First-principles data

| Compound | Space group | System | Theory | Remark | Surface ionization potential (IP) [eV] |
|---|---|---|---|---|---|
| filled skutterudite ThRu4P12(211) surface | - | terminated by Ru (out of ThRu2), with P beneath, from the bulk band edges | r²SCAN | - | 4.04 |
| monoclinic PbZrO4(010) surface | P2/c | - | r²SCAN | - | 7.24 |
| perovskite YGaO3(100) surface | Pnma | - | r²SCAN | - | 6.48 |
| orthorhombic HoWB4(010) surface | Pbam | B-terminated, with B and Ho beneath, from the bulk band edges | HSE | 4f levels left out | 4.67 |
| tetragonal Ba7SrTi8O24(110) surface | I4mm | terminated by a half layer of O, with Ba4Ti4O4 beneath, from the bulk band edges | r²SCAN | - | 6.36 |
| rhodochrosite (manganese carbonate) | - | (10-11) surface, terminated by a half layer of MnO2, with CO beneath, from the bulk band edges | HSE | - | 6.75 |
| monoclinic yttrium oxide(010) surface | C2/m | Y2O3-terminated, with Y2O3 beneath, from the bulk band edges | HSE | - | 5.62 |
| tetragonal In2GaAs3(001) surface | I-4m2 | terminated by a half layer of Ga, with As beneath, from the bulk band edges | r2SCAN+rVV10 | - | 4.95 |
| In3GaSb4 | I-42m | (101) surface, ending in half a plane of In over Sb, from the bulk band edges | r2SCAN+rVV10 | - | 4.52 |
| tetragonal MgAl2GeN4(100) surface | I-42m | 11.3-Å-thick slab | LDA | - | 6.20 |
| monoclinic Ca2Ta2O7 (calcium pyrotantalate) | C2/m | (110) surface, O-terminated, with O and Ca beneath, from the bulk band edges | HSE | - | 8.24 |
| monoclinic Zn3SSe2(010) surface | Cc | 17.6-Å-thick slab | HSE | - | 6.39 |
| orthorhombic Cd2SnO4 (cadmium stannate) | Pbam | (010) surface, 9.9-Å-thick slab | HSE | - | 6.65 |
| trigonal InAlSbAs(11-20) surface | P3m1 | 8.6-Å-thick slab | r²SCAN | - | 5.31 |
| Rb2UO2Cl4·2H2O | P-1 | (001) surface, ending in H (out of ClH) over OH, Cl (out of ClH) and Rb, from the bulk band edges | HSE | - | 8.59 |
| Ag2CdGeS4 | Pna21 | (100) surface, ending in AgCdS2 over GeS, from the bulk band edges | HSE | - | 6.54 |